monoclinic Ca₂RhN₂ (C2/m, No. 12) was studied in r²SCAN, where its net magnetization equals 0.00 μ_B/atom. orthorhombic Ti₃GaO (Cmcm, No. 63) was studied in r²SCAN, where its net magnetization equals 0.00 μ_B/atom. Within r²SCAN, orthorhombic nickel thioindate (Imma, No. 74) is found to have a net magnetization of 0.00 μ_B/atom. Within r²SCAN, tetragonal CeNi₉Si₂ (I4₁/amd, No. 141) is found to have a net magnetization of 0.00 μ_B/atom.